Q: What does r2SCAN+rVV10 shifted to the HSE06 gap give for Bi2InSe4Cl (space group C2/m)?
A: The computed absorption edge offset above E<sub>g</sub> is 0.36 eV, the direct absorption onset at α = 10 μm⁻¹ is 2.50 eV, the direct optical absorption coefficient α at λ = 589 nm is 1.4 per μm and the ideal solar cell efficiency for a 0.5 μm thick absorber with direct absorption only is 17.1 %.

Q: What does r2SCAN give for FeSi2 (space group P4/mmm)?
A: The net spin moment is 0.0 μB per atom.